Simulation summary

compound & symmetry & case & theory & remark & result \\
\hline
Zn₄Ba₃ & Cmcm, no. 63 & - & r2SCAN & - & stiffness coefficient c11 51.7 GPa; stiffness coefficient c12 18.1 GPa; stiffness coefficient c13 18.8 GPa; stiffness coefficient c22 39.1 GPa; stiffness coefficient c23 14.7 GPa; stiffness coefficient c33 20.2 GPa \\
Rh₃NiY₂Ge₄ & P4̄m2, no. 115 & - & r2SCAN & - & magnetic moment 0.10 μB per atom \\
C₁₀H₄CuN₅O₂ & P1̄, no. 2 & - & r2SCAN + SOC & - & magnitude of the valence-band spin splitting 0.00 meV; valence-band linear Rashba/Dresselhaus spin-splitting coefficient 0.00 eV Å; conduction-electron spin splitting 0.00 meV; conduction-band spin-splitting coefficient α 0.00 eV Å \\
P42/mnm MoO2(100) on R3m InGaZnO4(11-20) & - & - & r2SCAN+rVV10 & this method failed a lab check: work of separation & interface separation energy 0.99 J/m² \\
WHoO₄Br & P1̄, no. 2 & - & r2SCAN & - & stiffness coefficient c44 15.4 GPa; stiffness coefficient c55 27.0 GPa; stiffness coefficient c66 17.9 GPa; stiffness coefficient c14 -1.7 GPa; stiffness coefficient c15 4.9 GPa; stiffness coefficient c16 4.9 GPa \\
Zr₆SrO₂F₂₂ & P6₃mc, no. 186 & Zr-on-Sr antisite defect (Zr_Sr) & HSE06 & further charges may be stable; The perfect crystal gains by a distortion that a defect or a carrier set off in another calculation, so it is probably unstable at 0 K, and these numbers are for the undistorted form & (2+/0) defect level above the top of the valence band 5.98 eV; (2+/0) defect level below the bottom of the conduction band 0.79 eV \\
AlAuNbTi & Pmmm, no. 47 & - & r2SCAN & - & CIE 1976 lightness 76; colour parameter a* 2; yellowness (b*) 5; chroma C* 5 \\
fcc Al(111)/cubic Na₂S(111) interface & - & - & r2SCAN+rVV10 with HSE06 band edges & this method failed a lab check: a barrier's change between two metals on one substrate & Ec − EF at the interface 0.761 eV; EF − Ev at the interface 2.83 eV \\
K3Ho2YO6 & C2/m & - & r2SCAN & - & V/N 15.8 A^3/atom \\
ordered Sr₀.₇₅Ca₀.₂₅ & Pm3̄m, no. 221 & - & r2SCAN & - & interband ε2 averaged over 800–2500 nm 24 \\
ZnEu₂P₂ & Cmc2₁, no. 36 & - & r2SCAN & - & compression modulus 55 GPa \\
TiZnCs₂Se₄ & Fddd, no. 70 & - & r2SCAN+rVV10 & - & average Cs Bader charge 0.81 e; average Zn Bader charge 0.73 e; average Ti Bader charge 1.65 e; average Se Bader charge -1.00 e \\